First-principles data

K<sub>7</sub>NbAs<sub>4</sub> (Pmn2<sub>1</sub>) was studied in r²SCAN+rVV10, where its calculated direct band gap deformation potential ∂E<sub>g</sub>,dir/∂ln V equals -1.76 eV and its B equals 19.2 GPa.